lithium strontium neptunium fluoride (Li2SrNpF8) (C2, No. 5)
functional: DFT-r2SCAN
energy above the convex hull: 8 meV/atom
cohesive energy per atom: 5.17 eV per atom
crystallographic density D_x: 5.18 g cm⁻³
E_form (SOC): -3.804 eV per atom

CsRbMgPb (Ama2)
functional: HSE12s
computed minimum vertical band gap: 0.333 eV

potassium iron palladium bromide (KFe2PdBr8) (Cm, No. 8)
functional: r2SCAN+U+rVV10
magnetic moment at the Pd site: -0.97 μ_B

Mg6Ir7Al16 intermetallic (Fm-3m, No. 225)
functional: DFT-r2SCAN
bare plasma frequency ω_pl: 2.90 eV
root-mean-square Fermi velocity: 3.51 ×10⁵ m/s
product of resistivity and mean free path: 23.9 ×10⁻¹⁶ Ω m²

lanthanum aluminum germanide (LaAlGe) (I4_1md, No. 109)
functional: DFT-r2SCAN
B_0: 76 GPa

sodium tungsten nitride (Na3W2N5) (I4_1, No. 80)
functional: an optimally tuned hybrid (PBE-based)
optimally tuned short-range exact-exchange fraction: 18.3 %
spread of the Wannier function used for tuning: 1.72 Å²

strontium rhenium oxide (SrReO3) (C2/m, No. 12)
functional: r2SCAN shifted to the HSE06 gap
computed onset–gap separation (E_onset − E_gap): 0.44 eV
photon energy hν at the 10 per micron onset of direct absorption: 2.66 eV
direct absorption coefficient at 589 nm: 0.12 per μm
ideal solar conversion efficiency of a 0.5 micron thick PV cell without phonon-assisted absorption: 14.5 %

CrMnB4 (P6/mmm)
functional: DFT-r2SCAN
ΔH_f: -0.35 eV per atom